Calculated properties

According to r²SCAN, La3AgSn3 (#12) has a states at Fermi level with spin-orbit coupling of 0.46 per eV per atom.
According to r²SCAN, YPt2In7 (#139) has a states at Fermi level with spin-orbit coupling of 0.30 per eV per atom.
At the r²SCAN level, Mg2PtGa8 (#123) shows a states at Fermi level with spin-orbit coupling of 0.34 per eV per atom.
At the r²SCAN level, Pt7Ga (#225) shows a states at Fermi level with spin-orbit coupling of 1.07 per eV per atom.
According to r²SCAN, Hf2BC (#63) has a states at Fermi level with spin-orbit coupling of 0.28 per eV per atom and a cohesive energy with spin-orbit coupling of 7.40 eV/atom.
According to r2SCAN+rVV10, Pd3V4Te16 (#12) has a states at Fermi level with spin-orbit coupling of 0.38 per eV per atom.
According to r²SCAN, GdPt2Si2 (#129) has a states at Fermi level with spin-orbit coupling of 0.45 per eV per atom.
According to r²SCAN, NbAuZn (I4mm) has a states at Fermi level with spin-orbit coupling of 0.32 per eV per atom.
According to r²SCAN, CuHf4N3 (#166) has a states at Fermi level with spin-orbit coupling of 0.25 per eV per atom and a cohesive energy with spin-orbit coupling of 6.71 eV/atom.
At the r²SCAN level, La2IrPt (P-3m1) shows a states at Fermi level with spin-orbit coupling of 0.73 per eV per atom and a cohesive energy with spin-orbit coupling of 5.82 eV/atom.
According to r2SCAN+rVV10, Pt3CrTe8 (#12) has a states at Fermi level with spin-orbit coupling of 0.20 per eV per atom.
At the r²SCAN level, NiPt6Ge (#69) shows a states at Fermi level with spin-orbit coupling of 0.76 per eV per atom.